Q: What does DFT-PBEsol give for rhombohedral MgLa<sub>2</sub>NbO<sub>6</sub>(11-20) [R-3, No. 148] (8.6 Å thick)?
A: The surface formation energy is 1.0 J/m².

Task: estimate the DFT-r2SCAN result for marcasite-type RuSb<sub>2</sub>(010) [Pnnm, No. 58] (outermost layer Sb, subsurface Ru).
Answer: surface formation energy 1.2 J/m²

Task: estimate the DFT-PBEsol result for monoclinic MoTc<sub>2</sub>B<sub>2</sub>(31-2) [C2/m, No. 12].
Answer: surface formation energy 3.0 J/m²

Task: estimate the DFT-r2SCAN result for α-Sr<sub>2</sub>GeN<sub>2</sub>(100) (outermost layer Ge, subsurface N).
Answer: surface formation energy 0.9 J/m²

Q: What does DFT-PBEsol give for hexagonal RhNi<sub>3</sub>(0001) [P6<sub>3</sub>/mmc, No. 194] (8.2 Å thick)?
A: The surface formation energy is 2.2 J/m².

Q: What does DFT-r2SCAN give for tetragonal Zr<sub>3</sub>Cu<sub>4</sub>Sn<sub>4</sub>(001) [I-42m, No. 121]?
A: The surface formation energy is 1.4 J/m².

Task: estimate the DFT-HSE06 result for tetragonal Sc<sub>2</sub>CoAl<sub>4</sub>Ge<sub>2</sub>(100) [I4/mmm, No. 139] (8.0 Å thick) (remark: doubtful: it includes the strain energy of another functional's geometry).
Answer: surface formation energy 1.6 J/m²

Q: What does DFT-r2SCAN give for cubic VFeSb(100) [F-43m, No. 216] (outermost layer a half-occupied layer of Fe, subsurface VSb)?
A: The surface formation energy is 1.5 J/m².